| crystal | symmetry | method | remark | formation energy [eV/atom] |
|---|---|---|---|---|
| LiHgBi | F-43m, #216 | r2SCAN+rVV10 | - | -0.3 |
| Na₂NiCuAs₂ | P-6m2, #187 | HSE | - | -0.2 |
| SnSi₆ | C2/m, #12 | r²SCAN | - | 0.0 |
| CuAs10 | P-1 | r2SCAN+rVV10 | - | 0.0 |
| Zn2NBr | Pna21 | GGA-PBEsol | - | -0.5 |
| Cd₂ZnSSe₂ | P3m1, #156 | GGA-PBEsol | - | -0.6 |
| LiHgPd₂F₈ | C2/m, #12 | r²SCAN | - | -1.7 |
| CdMnSn | P4/nmm, #129 | rev-vdW-DF2 | not the ground state; doubtful: it includes the strain energy of another functional's geometry | 0.2 |